PET-OMAD-S (machine-learned potential) predicts that intermetallic NbW (Fd-3m, No. 227) has a unit-cell volume of 264.0 Å³ and a number of formula units Z of 8.

DFT-r2SCAN predicts that Li$_2$MgTiO$_4$ (lithium magnesium titanium oxide) (Aem2, No. 39) has a unit cell volume (32 atoms) of 281.6 Å³.

DFT-HSE06 predicts that TiO$_3$ (titanium oxide) (P6$_3$/mmc, No. 194) has a unit cell volume of 109.6 Å³ and a number of formula units Z of 2.

MACE-MPA-0 (machine-learned potential) predicts that Sc$_4$AlN$_5$ (scandium aluminum nitride) (I4/m, No. 87) has a unit cell volume of 218.0 Å³ and a number of formula units Z of 2.

DFT-r2SCAN predicts that BaCaSn2Sb4 (P21/m) has a volume of the conventional unit cell of 541.9 Å³ and a number of formula units Z of 2.

MACE-MPA-0 (machine-learned potential) predicts that La$_6$LuScO$_2$ (lanthanum lutetium scandium oxide) (Fm-3m, No. 225) has a conventional cell volume (40 atoms) of 1088 Å³.

rev-vdW-DF2 gives ordered NiSbS$_{1.5}$Se$_{1.5}$ (R3, No. 146) a unit-cell volume (hexagonal axes, 30 atoms) of 657.3 Å³.

DFT-r2SCAN gives ordered TlGaSe$_{1.5}$S$_{0.5}$ (Fmm2, No. 42) a volume of the unit cell (32 atoms) of 834.2 Å³.

PET-OMAD-S (machine-learned potential) gives ScPtSn (P-62m) a unit cell volume of 171.6 Å³ and a number of formula units Z of 3.

r2SCAN+U gives MgMnAl$_2$O$_6$ (magnesium manganese aluminum oxide) (R3, No. 146) a conventional cell volume (hexagonal axes) of 269.7 Å³ and a number of formula units Z of 3.

MACE-MPA-0 (machine-learned potential) predicts that ordered Cs$_{0.5}$Rb$_{0.5}$Na$_2$BO$_3$ (Pmm2, No. 25) has a unit cell volume (14 atoms) of 206.2 Å³.

r2SCAN+rVV10 gives TiHTeI (R3m, No. 160) a volume of the conventional unit cell (hexagonal axes, Z = 3) of 249.6 Å³.

DFT-HSE06 gives KAsSe2 (Cc) a conventional cell volume of 1074 Å³ and a number of atoms in the cell of 32.

DFT-r2SCAN gives intermetallic Ca$_2$MgAg$_3$Al$_4$ (P-4m2, No. 115) a volume of the unit cell of 211.7 Å³, a number of formula units Z of 1 and a volume per atom of 21.17 Å³.

DFT-r2SCAN gives Cs$_2$RbMgF$_6$ (cesium rubidium magnesium fluoride) (Fm-3m, No. 225) a unit cell volume (Z = 4) of 798.0 Å³ and a volume per atom of 19.95 Å³.

r2SCAN+rVV10 predicts that CdAl2S4 (R3m) has a unit cell volume (hexagonal axes) of 817.3 Å³, a number of formula units Z of 6 and a volume per atom of 19.46 Å³.